Simulation summary

Calculations on tetragonal Mo₇Cu (I4/mmm, #139) with DFT (PBEsol) yield a conventional cell volume (16 atoms) of 239.9 Å³.

With SCAN+rVV10, we obtain for Cs3RbK2Au3Cl3 (Cm) a conventional cell volume of 927.0 Å³ and a number of atoms in the cell of 24.

Calculations on orthorhombic Ir₄Sn₃Pb (Imm2, #44) with DFT (PBEsol) yield a conventional cell volume (16 atoms) of 311.8 Å³.

Calculations on monoclinic K₄GeV₇O₂₀ (Pc, #7) with r²SCAN+U yield a conventional cell volume of 928.0 Å³ and a number of formula units Z of 2.